DFT (r2SCAN) gives orthorhombic RuZn2Al (Immm) a quadrupole coupling size (Zn) of 9.91 MHz, a highest NQR line (Zn) of 2.96 MHz, a field gradient Vzz (Al) of 3.73 ×10²¹ V/m², a field gradient's asymmetry (Al) of 0.60, a quadrupole coupling size (Al) of 13.2 MHz and a highest NQR line (Al) of 3.74 MHz. DFT (r2SCAN) predicts that monoclinic CaEu(CN2)Cl2 (Cm) has a quadrupole coupling size (Eu) of 93.8 MHz, a highest NQR line (Eu) of 28.1 MHz, a field gradient Vzz (C) of -4.22 ×10²¹ V/m² and a field gradient's asymmetry (C) of 0.04. DFT (r2SCAN) predicts that monoclinic Gd2AlGe2 (C2/c) has a quadrupole coupling size (Al) of 4.20 MHz, a highest NQR line (Al) of 1.12 MHz, a field gradient Vzz (Ge) of 13.0 ×10²¹ V/m², a field gradient's asymmetry (Ge) of 0.76, a quadrupole coupling size (Ge) of 61.5 MHz and a highest NQR line (Ge) of 9.76 MHz. DFT (r2SCAN) gives orthorhombic RbCoPaS3 (Cmcm) a quadrupole coupling size (Co) of 63.7 MHz and a highest NQR line (Co) of 13.3 MHz. DFT (r2SCAN) gives rhombohedral Ca3NiCu2Al6 (R-3m) a quadrupole coupling size (Cu) of 3.19 MHz, a highest NQR line (Cu) of 1.60 MHz, a field gradient Vzz (Al) of -1.07 ×10²¹ V/m², a field gradient's asymmetry (Al) of 0.16, a quadrupole coupling size (Al) of 3.79 MHz and a highest NQR line (Al) of 1.13 MHz. r2SCAN+rVV10 predicts that monoclinic K2Sc2SnS6 (C2/m) has a quadrupole coupling size (Sc) of 2.23 MHz, a highest NQR line (Sc) of 0.478 MHz, a field gradient Vzz (Sn) of -2.58 ×10²¹ V/m² and a field gradient's asymmetry (Sn) of 0.32. DFT (r2SCAN) gives trigonal Ac2AsH2I (P-3m1) a quadrupole coupling size (I) of 209 MHz and a highest NQR line (I) of 62.6 MHz. DFT (r2SCAN) predicts that hexagonal Sc3Zr3MnAs2 (P-62m) has a quadrupole coupling size (Zr) of 12.0 MHz, a highest NQR line (Zr) of 3.60 MHz, a field gradient Vzz (Mn) of -1.09 ×10²¹ V/m², a field gradient's asymmetry (Mn) of 0.16, a quadrupole coupling size (Mn) of 8.67 MHz and a highest NQR line (Mn) of 2.59 MHz. DFT (r2SCAN) gives orthorhombic NiPt3Ga (Cmcm) a quadrupole coupling size (Ga) of 8.74 MHz and a highest NQR line (Ga) of 4.52 MHz. DFT (r2SCAN) predicts that orthorhombic MgZr2O5 (Cmcm) has a quadrupole coupling size (Zr) of 17.8 MHz and a highest NQR line (Zr) of 4.99 MHz. DFT (r2SCAN) gives tetragonal LiPuOSe (P4/nmm) a quadrupole coupling size (O) of 0.547 MHz, a highest NQR line (O) of 0.151 MHz, a field gradient Vzz (Se) of -1.13 ×10²¹ V/m² and a field gradient's asymmetry (Se) of 0.60. DFT (r2SCAN) predicts that tetragonal MoRu4Al3 (P4/mmm) has a quadrupole coupling size (Ru) of 29.5 MHz and a highest NQR line (Ru) of 8.84 MHz. DFT (r2SCAN) predicts that orthorhombic CuScSe2 (Pnma) has a quadrupole coupling size (Sc) of 2.09 MHz and a highest NQR line (Sc) of 0.437 MHz. DFT (r2SCAN) gives tetragonal VMnAl (P4/nmm) a quadrupole coupling size (Mn) of 3.31 MHz, a highest NQR line (Mn) of 0.992 MHz, a field gradient Vzz (Al) of -1.16 ×10²¹ V/m², a field gradient's asymmetry (Al) of 0.00, a quadrupole coupling size (Al) of 4.13 MHz and a highest NQR line (Al) of 1.24 MHz. r2SCAN+U gives monoclinic SrCrVO5 (C2/c) a quadrupole coupling size (Cr) of 51.4 MHz, a highest NQR line (Cr) of 25.7 MHz, a field gradient Vzz (V) of 1.53 ×10²¹ V/m², a field gradient's asymmetry (V) of 0.16, a quadrupole coupling size (V) of 1.92 MHz and a highest NQR line (V) of 0.410 MHz. DFT (r2SCAN) predicts that tetragonal Ti2CoRh (P4/mmm) has a quadrupole coupling size (Co) of 16.0 MHz, a highest NQR line (Co) of 3.43 MHz, a field gradient Vzz (Rh) of -2.80 ×10²¹ V/m² and a field gradient's asymmetry (Rh) of 0.00. r2SCAN+rVV10 gives monoclinic InCrTe4 (C2/m) a quadrupole coupling size (Cr) of 4.31 MHz and a highest NQR line (Cr) of 2.16 MHz. r2SCAN+rVV10 predicts that orthorhombic Na3Sr2YbBiAs2 (Amm2) has a quadrupole coupling size (Bi) of 336 MHz, a highest NQR line (Bi) of 55.9 MHz, a field gradient Vzz (As) of 1.26 ×10²¹ V/m², a field gradient's asymmetry (As) of 0.55, a quadrupole coupling size (As) of 9.49 MHz and a highest NQR line (As) of 4.98 MHz. DFT (r2SCAN) gives BaAu3In4 (P4/mmm) a quadrupole coupling size (In) of 70.4 MHz and a highest NQR line (In) of 10.9 MHz. r2SCAN+rVV10 gives tetragonal SrCoB (P4/nmm) a quadrupole coupling size (Co) of 21.2 MHz, a highest NQR line (Co) of 4.55 MHz, a field gradient Vzz (B) of 0.87 ×10²¹ V/m², a field gradient's asymmetry (B) of 0.00, a quadrupole coupling size (B) of 0.855 MHz and a highest NQR line (B) of 0.428 MHz. r2SCAN+rVV10 gives CsRbSeS (P3m1) a quadrupole coupling size (Rb) of 8.89 MHz, a highest NQR line (Rb) of 4.44 MHz, a field gradient Vzz (Se) of 63.5 ×10²¹ V/m², a field gradient's asymmetry (Se) of 0.00, a field gradient Vzz (S) of 27.4 ×10²¹ V/m² and a field gradient's asymmetry (S) of 0.00. DFT (r2SCAN) gives tetragonal CaRu2Ga2B (P4/mmm) a quadrupole coupling size (Ru) of 89.1 MHz, a highest NQR line (Ru) of 24.1 MHz, a field gradient Vzz (Ga) of -2.14 ×10²¹ V/m², a field gradient's asymmetry (Ga) of 0.00, a quadrupole coupling size (Ga) of 8.84 MHz and a highest NQR line (Ga) of 4.42 MHz. DFT (r2SCAN) predicts that MgCoGa2 (P21/c) has a quadrupole coupling size (Co) of 17.6 MHz and a highest NQR line (Co) of 3.72 MHz. DFT (r2SCAN) gives LaCoAl4Si2 (P4/mmm) a quadrupole coupling size (Co) of 14.2 MHz, a highest NQR line (Co) of 3.05 MHz, a field gradient Vzz (Al) of 3.05 ×10²¹ V/m², a field gradient's asymmetry (Al) of 0.89, a quadrupole coupling size (Al) of 10.8 MHz and a highest NQR line (Al) of 2.91 MHz. DFT (r2SCAN) gives tetragonal Na2SrV4O12 (P4/nbm) a quadrupole coupling size (Sr) of 29.9 MHz, a highest NQR line (Sr) of 4.98 MHz, a field gradient Vzz (V) of -4.96 ×10²¹ V/m², a field gradient's asymmetry (V) of 0.31, a quadrupole coupling size (V) of 6.23 MHz and a highest NQR line (V) of 1.32 MHz. r2SCAN+rVV10 predicts that triclinic C10H12N2NiO6S2 (P-1) has a quadrupole coupling size (Ni) of 22.7 MHz, a highest NQR line (Ni) of 11.4 MHz, a field gradient Vzz (S) of -20.2 ×10²¹ V/m², a field gradient's asymmetry (S) of 0.11, a quadrupole coupling size (S) of 33.9 MHz and a highest NQR line (S) of 17.0 MHz. DFT (r2SCAN) predicts that monoclinic Au2CuAl (Cm) has a quadrupole coupling size (Al) of 1.74 MHz and a highest NQR line (Al) of 0.483 MHz. DFT (r2SCAN) gives tetragonal Sc2Mg2Pd (I4/mmm) a quadrupole coupling size (Mg) of 0.273 MHz, a highest NQR line (Mg) of 0.082 MHz and a field gradient Vzz (Pd) of 0.01 ×10²¹ V/m². DFT (r2SCAN) gives tetragonal Ba2Ag3In4Ge (P-4m2) a quadrupole coupling size (Ge) of 37.8 MHz and a highest NQR line (Ge) of 6.30 MHz. DFT (r2SCAN) predicts that orthorhombic MgZn14Ga (Amm2) has a quadrupole coupling size (Ga) of 33.9 MHz and a highest NQR line (Ga) of 18.4 MHz. DFT (r2SCAN) predicts that rhombohedral LaPd6B (R-3m) has a quadrupole coupling size (Pd) of 99.9 MHz, a highest NQR line (Pd) of 28.0 MHz, a field gradient Vzz (B) of -0.16 ×10²¹ V/m², a field gradient's asymmetry (B) of 0.00, a quadrupole coupling size (B) of 0.154 MHz and a highest NQR line (B) of 0.077 MHz. DFT (r2SCAN) gives Pd6CuZn2 (P42/mnm) a quadrupole coupling size (Zn) of 2.41 MHz and a highest NQR line (Zn) of 0.662 MHz.